Crystal & Symmetry & System & Theory & Remark & Result \\
\hline
As3 S1 Sc8 Se4 & R$\bar{3}$m & - & DFT-r2SCAN & - & atomic volume 20.1 Å3/atom \\
Mg1 Pt6 Si1 & P4/mmm & - & DFT-PBEsol & - & heat of formation -0.51 eV per atom \\
Cd1 Ge1 O8 P2 & C2/m & - & DFT-r2SCAN & - & EFG V$_{zz}$ (Cd) -14.3 ×10²¹ V/m²; η of the EFG at Cd 0.70; EFG V$_{zz}$ (Ge) -5.20 ×10²¹ V/m²; η of the EFG at Ge 0.36; magnitude of the Ge quadrupole coupling constant 24.7 MHz; highest-frequency Ge NQR line 4.07 MHz \\
Cu2Mn3O8 & C2/m & - & r2SCAN+U & - & site magnetic moment (max.) 2.62 Bohr magnetons; magnetic polarization J 0.62 T; energy gain of the FM state over the most stable alternative spin configuration -28 meV per magnetic atom \\
Cs1 K2 O6 & P6/mmm & - & DFT-r2SCAN & - & magnitude of the K quadrupole coupling constant 0.283 MHz; highest-frequency K NQR line 0.143 MHz; EFG V$_{zz}$ (O) -24.9 ×10²¹ V/m²; η of the EFG at O 0.82; magnitude of the O quadrupole coupling constant 15.4 MHz; highest-frequency O NQR line 4.20 MHz \\
Cs2PuI6 & Fm-3m & - & r2SCAN+rVV10 & - & magnetic moment per atom 0.00 μB per atom \\
Ge1 Sb2 Sc2 Te7 & P$\bar{3}$m1 & neutral oxygen interstitial defect (O$_\text{i}$), 36-atom cell, chemical potentials of the pure elements & SevenNet-0 (machine-learned potential) & doubtful: it includes the strain energy of another functional's geometry & formation energy -3.01 eV \\
K2RuONI5 & Pnma & - & r2SCAN+rVV10 & - & energy above the hull (EAH) 59 meV per atom; E$_{coh}$ 3.19 eV per atom; volumetric mass density 4.30 g/cm^3; E$_{form}$ (SOC) -0.833 eV per atom \\
C2 Ga1 Mo4 Sn1 & P$\bar{6}$m2 & - & DFT-r2SCAN & - & imaginary dielectric function ε$_{2}$ (interband only) at 0.5 eV 52; imaginary dielectric function ε$_{2}$ (interband only) at 0.75 eV 50; imaginary dielectric function ε$_{2}$ (interband only) at 1 eV 36; imaginary dielectric function ε$_{2}$ (interband only) at 1.25 eV 28; imaginary dielectric function ε$_{2}$ (interband only) at 1.5 eV 31; imaginary dielectric function ε$_{2}$ (interband only) at 2 eV 18 \\
a-O$_{0.6667}$Zr$_{0.3333}$ & - & oxygen-site arsenic (As$_\text{O}$), mean across sites & DFT-HSE06 & this method missed its lab check; a learned potential made the glass & vertical (Franck–Condon) 0 → +1 transition level above the VBM 1.61 eV; vertical defect level below E$_{c}$, charge state 0 to +1 3.62 eV; vertical (Franck–Condon) 0 → -1 transition level above the VBM 3.93 eV; vertical defect level below E$_{c}$, charge state 0 to -1 1.30 eV; vertical (Franck–Condon) -1 → 0 transition level above the VBM 2.08 eV; vertical defect level below E$_{c}$, charge state -1 to 0 3.13 eV \\
B1 Bi1 Y3 & Cmmm & - & r2SCAN+rVV10 & - & mean Bader basin volume V$_{Bader}$ of Y 18.9 Å³; mean Bader basin volume V$_{Bader}$ of B 23.7 Å³; mean Bader basin volume V$_{Bader}$ of Bi 48.1 Å³ \\
Ni2 P3 V1 & Pmc2$_{1}$ & - & DFT-r2SCAN & - & magnetic moment per atom 0.00 μB per atom \\
dolomite CaMgC2O6 & R-3 & - & PET-OMat-S (machine-learned potential) & - & lowest zone-center optical phonon frequency (negative if imaginary) 149.3 cm⁻¹ \\
In4 La5 Mg1 & P4/mmm & - & DFT-r2SCAN & - & shear modulus G 21.0 GPa; Young's modulus 54.7 GPa; ν 0.30; volumetric mass density 6.27 g/cm^3; bulk modulus −V(∂P/∂V) 46.3 GPa; elastic anisotropy (universal index) 3.2 \\
Ru4 Sc5 Zn1 & P4/mmm & - & DFT-r2SCAN & - & average Sc Bader charge 1.48 e; average Ru Bader charge -1.59 e; average Zn Bader charge -1.03 e \\
Ag1 Ga3 Sb2 Te2 & P$\bar{4}$m2 & temperature: 300 & Boltzmann equation in r2SCAN+rVV10 & - & BTE-calculated mean phonon thermal conductivity κ$_{ph}$ at room temperature using the r²SCAN functional 2.94 W/mK; lowest directional κ$_{L}$ at room temperature (r2SCAN+vdW) 1.38 W/mK; lattice thermal conductivity anisotropy κ$_{max}$/κ$_{min}$ at room temperature (dispersion-corrected r2SCAN) 2.7; mean phonon Γ/ω (r2SCAN+vdW, 300 K) 2.1 %; wave-like tunneling fraction of the lattice thermal conductivity at room temperature from the Boltzmann transport equation with r2SCAN 2.80 % \\
RbCaF$_{3}$(100) deposited on SnF$_{3}$(100) & - & - & r2SCAN+rVV10 & - & separation work 0.563 J/m^2; d$_{min}$ (film–substrate) 2.21 angstrom; interface dipole potential step ΔV -3.22 eV \\
BaBiSe3 & C2/m & - & r2SCAN+rVV10 & - & 5p orbital population per Ba atom (occupied states) 6.0; barycentre of the filled part of the Ba 5p band referenced to the valence band edge E$_{v}$ -12.70 eV; 6s orbital population per Bi atom (occupied states) 1.9; barycentre of the filled part of the Bi 6s band referenced to the valence band edge E$_{v}$ -10.28 eV; 6p orbital population per Bi atom (occupied states) 2.3; 4p orbital population per Se atom (occupied states) 4.8 \\
I4/mmm Ba4As2O(110) on P63/m Sr3GaN3(10-11) & - & - & r2SCAN+rVV10 with HSE06 band edges & - & valence band offset ΔE$_{v}$ (positive if lower in Sr$_{3}$GaN$_{3}$) 0.89 eV; conduction band offset ΔE$_{c}$ (positive if lower in Sr$_{3}$GaN$_{3}$) 0.61 eV \\
Hg1 O6 Sn1 Te1 & P$\bar{3}$1c & - & DFT-r2SCAN & - & energy above the hull (EAH) 11 meV per atom; E$_{coh}$ 3.72 eV per atom; volumetric mass density 7.51 g/cm^3; E$_{form}$ (SOC) -1.146 eV per atom \\
Ni1 Pt5 Ti6 & C2/m & - & DFT-r2SCAN & - & DOS at the Fermi level 0.64 per eV per atom \\
C$_{8}$H$_{12}$CdN$_{6}$S$_{4}$ & P2$_{1}$/c & - & DFT-HSE06 & - & theoretical band gap E$_{g}$ 4.86 eV \\
Ba1 In1 Sc1 & P4/nmm & - & DFT-r2SCAN & - & reflectivity at 450 nm 43 %; reflectivity at 550 nm 45 %; reflectivity at 633 nm 45 %; reflectivity at 650 nm 45 % \\
B1 Ba3 Br3 O3 & P$\bar{1}$ & - & r2SCAN+rVV10 & - & energy above the hull (EAH) 0.0 meV per atom; E$_{coh}$ 5.47 eV per atom; volumetric mass density 4.86 g/cm^3 \\
Pd1 Se5 Ta1 & Cmcm & - & r2SCAN+rVV10 & - & reflectivity at 450 nm 42 %; reflectivity at 550 nm 47 %; reflectivity at 633 nm 49 %; reflectivity at 650 nm 50 % \\
Cl6 In2 Zr1 & P$\bar{3}$1m & under an applied pressure of 1.5 GPa & r2SCAN+rVV10 & - & theoretical direct band gap 2.051 eV \\
Au3 Bi1 H3 La3 P1 Sb1 & R3 & - & DFT-PBEsol & doubtful & electron band mass 0.28 m₀ \\
Ag9 Sn1 Zn2 & P4/mmm & - & DFT-r2SCAN & - & average Ag Bader charge -0.10 e; average Zn Bader charge 0.33 e; average Sn Bader charge 0.26 e \\
Pd1 Pt1 V1 & Fddd & - & DFT-HSE06 & doubtful: it includes the strain energy of another functional's geometry & heat of formation -0.50 eV per atom \\
Au1 Ge1 Sc1 & P6$_{3}$mc & - & DFT-r2SCAN & - & single-axis rms displacement u$_{rms}$ (Sc, 298 K) 0.087 angstrom; single-axis rms displacement u$_{rms}$ (Au, 298 K) 0.091 angstrom; single-axis rms displacement u$_{rms}$ (Ge, 298 K) 0.081 angstrom \\
Br8 Na2 Np1 Pb1 & P2/m & - & r2SCAN+rVV10 shifted to the HSE06 gap & - & theoretical onset energy in excess of the band gap E$_{g}$ 0.09 eV; direct absorption onset at α = 10 μm⁻¹ 4.64 eV; α at 589 nm (direct transitions only) 0.73 per μm; ideal PCE at 0.5 μm absorber thickness (direct transitions only) 20.0 % \\
PtO (platinum(II) oxide) & P4$_{2}$/mmc & - & r2SCAN + spin-orbit coupling & The undoped crystal's own electrons and holes change the coefficient by 10 μV/K or more up to 10²⁰ per cm³ at 300 K, up to 10²¹ at 600 K and up to 10²¹ at 900 K, and the second set's often at heavier doping and lower temperature too. Those values hang on the overlap, and on giving electrons and holes the same relaxation time. r2SCAN can close a real gap & thermoelectric power of the undoped crystal parallel to the a axis at room temperature 46 uV/K; thermoelectric power of the undoped crystal parallel to the a axis at 600 K 96 uV/K; thermoelectric power of the undoped crystal parallel to the a axis at 900 K 109 uV/K; undoped thermopower at room temperature with ∇T along c -69 uV/K; undoped thermopower at 600 K with ∇T along c -123 uV/K; undoped thermopower at 900 K with ∇T along c -162 uV/K \\